DFT results

Within r²SCAN, LaGdPtTe₃ (Cmcm) is found to have a total spin moment of 0.00 μB/formula unit.
Within r2SCANh, PbZn16Ti7O32 (C2) is found to have a total spin moment of 0.00 μB/formula unit.
K₂CuBi (Cmcm) was studied in r²SCAN, where its total spin moment equals 0.00 μB/formula unit.
MgPdPt (Pnma) was studied in r²SCAN, where its total spin moment equals 0.00 μB/formula unit.
Rb2MnPdF6 (Fm-3m) was studied in r²SCAN, where its total spin moment equals 3.0 μB/formula unit.
PdV₂O₆ (P-1) was studied in r2SCAN+U, where its total spin moment equals 0.00 μB/formula unit.
TiCuGa₂ (P4/mmm) was studied in r²SCAN, where its total spin moment equals 0.00 μB/formula unit.
K₂AgSb (Cmcm) was studied in HSE06, where its total spin moment equals 0.00 μB/formula unit.
Within r2SCAN+D4, Pt₃AsTe (R-3m) is found to have a total spin moment of 0.00 μB/formula unit.
Within r2SCAN+rVV10, InMnOSe (P4/nmm) (remark: another spin order may be lower) is found to have a total spin moment of 3.87 μB/formula unit.
Within r²SCAN, CoNi5 (C2/m) is found to have a total spin moment of 5.48 μB/formula unit.
BiCdO₂Br (Pnma) was studied in HSE06+D3, where its total spin moment equals 0.00 μB/formula unit.
Within r²SCAN, Nb2FeCo3Sb3 (Imm2) is found to have a total spin moment of 0.00 μB/formula unit.
Li2Mg2Cu (R-3m) was studied in r²SCAN, where its total spin moment equals 0.00 μB/formula unit.
Within r2SCAN+U, BaLaCoMnO₆ (P-1) is found to have a total spin moment of 0.00 μB/formula unit.
MnZnTe₂ (P-3m1) was studied in LDA (remark: another spin order may be lower), where its total spin moment equals 4.65 μB/formula unit.